DFT results

When monoclinic K$_{3}$Bi$_{2}$TiTe$_{6}$ [C2/m, No. 12] is calculated with r2SCAN+rVV10, the Curie temperature (Tc) is 8.2 K, the molecular-field ordering temperature is 20 K, the T$_{CW}$ is 20 K and the spin wave (SW) bandwidth W$_{SW}$ is 20 meV.
We ran r²SCAN on tetragonal Ca$_{5}$Sn$_{3}$ [I4/mcm, No. 140] and found that its Curie temperature (Tc) is 61 K, its molecular-field ordering temperature is 85 K and its T$_{CW}$ is 85 K.
We ran r²SCAN on hexagonal Ba$_{3}$Fe$_{2}$IrO$_{9}$ [P6$_{3}$mc, No. 186] and found that its Curie temperature (Tc) is 421 K, its molecular-field ordering temperature is 906 K, its T$_{CW}$ is -965 K and its spin wave (SW) bandwidth W$_{SW}$ is 127 meV.
We ran r2SCAN+U+rVV10 on rhombohedral HgCrBr$_{3}$ [R$\bar{3}$, No. 148] and found that its Curie temperature (Tc) is 32 K, its molecular-field ordering temperature is 83 K, its T$_{CW}$ is 83 K and its spin wave (SW) bandwidth W$_{SW}$ is 27 meV.